Compound & Symmetry & Functional & Remark & Result \\
\hline
Zn2VS4 & I-4, no. 82 & GGA-PBEsol & another spin order may be lower & total magnetic moment 1.00 μB/formula unit \\
Ca2CoAlO5 & P1, no. 1 & r²SCAN+U & - & magnetic moment 3.00 μB per formula unit \\